Computed values

K₂CaGe₂Te₂O₁₂ (P-3) by r2SCAN+rVV10, harmonic, at constant volume → harmonic heat capacity C_V at 298 K (r2SCAN) 348 J/(mol K)
NaBi2InO6 (P3), element: Bi by r2SCAN, harmonic, at constant volume → harmonic heat capacity C_V at 298 K (r2SCAN) 208 J/(mol K)
Chevrel-phase Mo₃Te₄, element: Te by r2SCAN+rVV10, harmonic, at constant volume → harmonic heat capacity C_V at 298 K (r2SCAN) 165.9 J/(mol K)
LuIr₂BeB (I4mm), element: Ir by r2SCAN, harmonic, at constant volume → harmonic heat capacity C_V at 298 K (r2SCAN) 104.0 J/(mol K)
Zn₂(Se₂O₄)(SeO₃) (P1) by r2SCAN+rVV10, harmonic, at constant volume → harmonic heat capacity C_V at 298 K (r2SCAN) 233 J/(mol K)
Ti₂IrCuSn₂ (I-42d), element: Sn by r2SCAN, harmonic, at constant volume → harmonic heat capacity C_V at 298 K (r2SCAN) 139.8 J/(mol K)
fluorite-type CuAl₂ by r2SCAN, harmonic, at constant volume → harmonic heat capacity C_V at 298 K (r2SCAN) 66.9 J/(mol K) [experiment: CuAl2 (I4/mcm): heat capacity 73.56 J/(mol K) (290 to 373 K, mean over 17-100 C)]
MgBe₅P₄ (P2/m) by r2SCAN, harmonic, at constant volume → harmonic heat capacity C_V at 298 K (r2SCAN) 193 J/(mol K)
wurtzite AlN (P6₃mc) by r2SCAN, harmonic, at constant volume → harmonic heat capacity C_V at 298 K (r2SCAN) 29.6 J/(mol K) [experiment: heat capacity 30.6 J/(mol K) (ceramic)]
YbHgSn (P6₃mc), element: Hg by r2SCAN, harmonic, at constant volume → harmonic heat capacity C_V at 298 K (r2SCAN) 73.5 J/(mol K)
MgPdSn (F-43m) by r2SCAN, harmonic, at constant volume → harmonic heat capacity C_V at 298 K (r2SCAN) 71.4 J/(mol K)
Li₃LaSb₂ (P-3m1) by r2SCAN, harmonic, at constant volume → harmonic heat capacity C_V at 298 K (r2SCAN) 136.8 J/(mol K)